Simulation summary

According to PET-OMAD-S (machine-learned potential), SiO2 in Ama2 has a unit-cell volume (Z = 8) of 370.6 Å³.